Computed values

| Crystal | Space group | System | Functional | Result |
|---|---|---|---|---|
| orthorhombic Sr₂Pt₈P | Amm2 | - | r²SCAN | nearest neighbours (Pt–P) 2.22 Å; nearest neighbours (Pt–Pt) 2.67 Å; nearest neighbours (Sr–Pt) 3.06 Å |
| YInO₃/KNbO₃ heterojunction, pseudomorphic on KNbO₃(001) | - | - | a dielectric-dependent hybrid with spin–orbit coupling | hole barrier from the first layer into the second 0.008 eV; computed first layer's gap 4.822 eV; computed second layer's gap 2.889 eV |
| tetragonal KOsF₈ | P4/nmm | 189Os Mössbauer spectroscopy | r²SCAN | isomer shift against a source of ¹⁸⁹Ir (Os) -1.24 mm/s |
| CoN | F-43m | - | HSE06 | computed band gap 0.00 eV |